Computed values

[r2SCAN+rVV10] rhombohedral RbMn₂AlO₆ (R3̄): volume of the unit cell (hexagonal axes) = 418.8 Å³, number of formula units Z = 3
[r2SCAN] Sc3Ir2Cu (Cmmm): volume of the unit cell (12 atoms) = 200.4 Å³
[r2SCAN] SrAuAs (I41md): volume of the unit cell (Z = 4) = 301.1 Å³, volume per atom = 25.09 Å³
[PET-OMAD-S (machine-learned potential)] CaCuAgIn (F-43m): volume of the unit cell = 309.4 Å³, number of formula units Z = 4
[HSE06] tetragonal MnFe₂Al₃ (P4/mmm) (remark: doubtful: it relaxed to a cell whose proportions differ from the given one's by over 8%): volume of the unit cell (6 atoms) = 83.61 Å³
[GFN1-xTB (tight binding)] wurtzite InAs (P6₃mc): volume of the unit cell = 112.4 Å³, number of atoms in the cell = 4
[vdW-DF-cx] tetragonal CdPbS₂ (P4/mmm): volume of the unit cell (Z = 1) = 92.14 Å³, volume per atom = 23.04 Å³
[r2SCAN+rVV10] hexagonal K₃MnS₄ (P6̄): volume of the unit cell = 457.1 Å³, number of atoms in the cell = 16
[rev-vdW-DF2] rhombohedral Cd₂Zn₃S₄Se (R3m): volume of the unit cell (hexagonal axes) = 689.4 Å³, number of formula units Z = 3, volume per atom = 22.98 Å³
[rVV10] monoclinic Ti₂PSe₂ (C2/m): volume of the unit cell (Z = 2) = 196.3 Å³
[PBEsol] Zr5Sn3C (P63/mcm): volume of the unit cell = 353.5 Å³, number of formula units Z = 2, volume per atom = 19.64 Å³
[MACE-MPA-0 (machine-learned potential)] Zr2WC3 (I4/mmm): volume of the unit cell = 144.9 Å³, number of atoms in the cell = 12
[PBE] Li2EuGeS4 (I-42m): volume of the unit cell = 332.5 Å³, number of atoms in the cell = 16
[r2SCAN] Sc4C2TeS (P-6m2): volume of the unit cell = 133.8 Å³, number of formula units Z = 1
[PBEsol] Y4Ni6TlInGe8 (I-42m): volume of the unit cell (40 atoms) = 676.7 Å³, volume per atom = 16.92 Å³
[optPBE-vdW] trigonal MgZnTe₂ (P3m1): volume of the unit cell = 129.0 Å³, number of formula units Z = 1
[HSE06] pyrite-type CdS₂ (Pa3̄): volume of the unit cell = 256.2 Å³, number of atoms in the cell = 12, volume per atom = 21.35 Å³
[MS-B86bl] La3C2 (P-3m1): volume of the unit cell (Z = 1) = 129.3 Å³
[PBEsol] AgIn (C2/m): volume of the unit cell = 80.92 Å³, number of atoms in the cell = 4, volume per atom = 20.23 Å³
[r2SCAN+rVV10] monoclinic CaSb₃ (C2/m): volume of the unit cell (16 atoms) = 477.6 Å³
[PBE] VO2 (Fm-3m): volume of the unit cell (12 atoms) = 107.3 Å³
[PBEsol] CsRb3TeSSe4 (Cm): volume of the unit cell = 677.5 Å³, number of atoms in the cell = 20, volume per atom = 33.88 Å³
[PET-OMat-S (machine-learned potential)] CsCl-type MnV: volume of the unit cell = 23.71 Å³, number of atoms in the cell = 2
[r2SCAN] hexagonal Ti₂PtCuGa₂ (P6̄m2): volume of the unit cell (Z = 1) = 89.94 Å³